crystal, system, theory, migration energy Em for 3D transport [eV]
Si, "Li migration by the interstitial mechanism, diamond-cubic, charge +1", r2SCAN meta-GGA, 0.65